Crystal; Functional; Sheet-induced vacuum level shift [eV]
Zn (10-10)/1L arsenene junction; r²SCAN+rVV10; -0.041